Crystal & Space group & Theory & Refractive index at long wavelengths & Electronic permittivity & Refractive index at 589 nm & Birefringence at long wavelengths & Birefringence at 589 nm & Onset of direct absorption at 1 per μm [eV] \\
\hline
CaErAgTe₃ & P2₁/m, No. 11 & r2SCAN+rVV10 shifted to the HSE06 gap & 2.90 & 8.42 & 3.35 & 0.066 & 0.194 & 1.78 \\
Li₄RaBi₂ & R-3m, No. 166 & r2SCAN+rVV10 shifted to the HSE06 gap & 3.15 & 9.95 & 4.04 & 0.152 & 0.265 & 1.23 \\